Simulation summary

Q: What does BEEF-vdW give for trigonal In4N3As (P3m1, trigonal)?
A: The conventional cell volume is 153.6 Å³, the number of atoms in the cell is 8 and the volume per atom is 19.20 Å³.

Q: What does DFT-r2SCAN give for tetragonal lanthanum ditelluride (P4/nmm, tetragonal)?
A: The cell volume V is 194.0 Å³, the number of atoms in the cell is 6 and the volume per atom is 32.34 Å³.

Q: What does HSE06+D3(BJ) give for monoclinic Ta2Fe2Te5Se (Pm, monoclinic)?
A: The conventional cell volume (10 atoms) is 241.1 Å³ and the volume per atom is 24.11 Å³.

Q: What does SevenNet-l3i5 (machine-learned potential) give for BaLa3Sr4Zn2 (Amm2)?
A: The unit cell volume (20 atoms) is 823.2 Å³.

Q: What does MACE-MPA-0 (machine-learned potential) give for monoclinic Sr-Rh-Ag compound Sr4RhAg2 (C2/m, monoclinic)?
A: The cell volume is 480.4 Å³ and the number of atoms in the cell is 14.

Task: estimate the MS2 result for wurtzite boron monophosphide (P63mc, hexagonal).
Answer: volume of the conventional unit cell 46.22 Å³ and number of atoms in the cell 4

Q: What does r²SCAN+rVV10 give for monoclinic Mg2ZnS3 (magnesium zinc sulfide) (Cc, monoclinic)?
A: The unit cell volume is 512.9 Å³ and the number of atoms in the cell is 24.

Q: What does r²SCAN+U give for rhombohedral MgTiB2O6 (R-3, rhombohedral)?
A: The cell volume V (hexagonal axes) is 273.6 Å³, the number of atoms in the cell is 30 and the volume per atom is 9.120 Å³.

Q: What does MACE-MPA-0 (machine-learned potential) give for orthorhombic La-Zn-Ga compound LaZnGa2 (Cmcm, orthorhombic)?
A: The cell volume (16 atoms) is 336.6 Å³.

Q: What does DFT-PBE give for Cr3Si-type OsNb3?
A: The volume of the conventional unit cell (Z = 2) is 136.9 Å³.

Q: What does DFT-PBEsol give for trigonal HfZrO (hafnium zirconium oxide) (P3m1, trigonal)?
A: The unit cell volume (Z = 1) is 46.10 Å³.

Task: estimate the optB88-vdW result for beta-CuPd.
Answer: cell volume V 27.42 Å³ and number of formula units Z 1

Q: What does DFT-PBE give for rhombohedral KLiNb2O6 (potassium lithium niobium oxide) (R3m, rhombohedral)?
A: The unit cell volume (hexagonal axes) is 513.3 Å³, the number of formula units Z is 3 and the volume per atom is 17.11 Å³.

Task: estimate the DFT-PBE result for hexagonal Y7Sc3Ge6 (yttrium scandium germanide) (P-62m, hexagonal).
Answer: cell volume V (Z = 1) 383.8 Å³ and volume per atom 23.99 Å³

Task: estimate the DFT-PBEsol result for trigonal Rh-Fe-Ir compound Rh6FeIr (P-3m1, trigonal).
Answer: cell volume 214.7 Å³ and number of atoms in the cell 16

Q: What does r²SCAN+rVV10 give for monoclinic Rb3Na5Ti4O12 (rubidium sodium titanium oxide) (P2, monoclinic)?
A: The volume of the unit cell is 344.4 Å³, the number of formula units Z is 1 and the volume per atom is 14.35 Å³.

Q: What does r²SCAN+D4 give for Ge2AsTe3Cl (R-3m)?
A: The volume of the unit cell (hexagonal axes, 42 atoms) is 1144 Å³.

Q: What does DFT-r2SCAN give for tetragonal Li-Sr-Ag compound Li7SrAg (P4/mmm, tetragonal)?
A: The unit cell volume (Z = 1) is 209.2 Å³.

Q: What does DFT-PBEsol give for monoclinic YSc3Al4O12 (yttrium scandium aluminum oxide) (Pm, monoclinic)?
A: The unit-cell volume is 189.9 Å³ and the number of formula units Z is 1.

Task: estimate the DFT-r2SCAN result for cubic Mg-Li-Sn compound MgLiSn (F-43m, cubic).
Answer: unit cell volume 261.1 Å³ and number of atoms in the cell 12

Q: What does PBE+D3 give for CsPbI2Br (P4/mmm)?
A: The unit-cell volume (Z = 1) is 239.8 Å³ and the volume per atom is 47.96 Å³.

Task: estimate the SCAN+rVV10 result for orthorhombic TiAl2Si (titanium aluminum silicide) (Cmcm, orthorhombic).
Answer: cell volume V 243.5 Å³ and number of atoms in the cell 16

Task: estimate the DFT-HSE06 result for hexagonal Pu-In compound PuIn2 (P6/mmm, hexagonal) (remark: not the ground state; doubtful: it relaxed to a cell whose proportions differ from the given one's by over 8%).
Answer: volume of the conventional unit cell (3 atoms) 78.17 Å³

Task: estimate the r²SCAN+rVV10 result for tetragonal Mn-Au compound MnAu8 (I4/mmm, tetragonal).
Answer: cell volume V (Z = 2) 306.4 Å³ and volume per atom 17.02 Å³